| compound | space group | functional | nearest neighbours (Ti–S) [Å] | nearest neighbours (Ti–P) [Å] |
|---|---|---|---|---|
| Ti4PS5 | C2/m | r2SCAN meta-GGA | 2.39 | 2.44 |